Computed values

At the r²SCAN level, PuRuAsH₂ (Cmcm) shows an E_hull of 0.0 meV per atom, a cohesive energy Ec of 4.04 eV/atom, a DOS at EF of 0.51 per eV per atom, a γ_bare of 6.05 mJ/(mol K²), a ρ of 11.28 g/cm^3 and a ΔEf with SOC of -0.616 eV/atom.

At the r²SCAN level, Ir3Ge7 (Im-3m) shows a constant-pressure heat capacity at 300 K of 240 J/(mol K), a mass-specific heat capacity at 300 K of 0.221 J/g·K and a molar electronic heat capacity Ce of 1 J/(mol K).

According to PBEsol+DMFT, MoAs (molybdenum monoarsenide) (P6̄m2) has a linear specific heat coefficient γ of 2.380 mJ/(mol K²).

According to r²SCAN, Mg₄In₂Ga (Cmcm) has an E_hull of 86 meV per atom, a cohesive energy Ec of 2.13 eV/atom, a DOS at EF of 0.38 per eV per atom, a γ_bare of 6.30 mJ/(mol K²) and a ρ of 4.17 g/cm^3.

According to PBEsol+DMFT, Pb2TiBiSe6 (R-3) (-3% biaxial strain in the (0001) plane) has a linear specific heat coefficient γ of 8.89 mJ/(mol K²).

At the r2SCAN+rVV10 level, amorphous C51H28Si21 at 2.037 g/cm³ (remark: a learned potential made the glass; the alloy has partly unmixed) shows a S_vib(300 K) of 1.009 k_B per atom and a zero-point vibrational energy of 172 meV per atom.

At the r2SCAN+rVV10 level, Ba2Ag2SbP (P-6m2) shows an isochoric heat capacity CV at T = 50 K of 78.6 J/(mol K), an isochoric heat capacity CV at T = 100 K of 121.2 J/(mol K), an isochoric heat capacity CV at T = 200 K of 141.0 J/(mol K), an isochoric heat capacity CV at T = 298 K of 145.8 J/(mol K), an isochoric heat capacity CV at T = 600 K of 148.8 J/(mol K) and an isochoric heat capacity CV at T = 1000 K of 149.4 J/(mol K).

At the PBEsol+DMFT level, Li₂NiBr₅ (Cm) shows a linear specific heat coefficient γ of 6.104 mJ/(mol K²).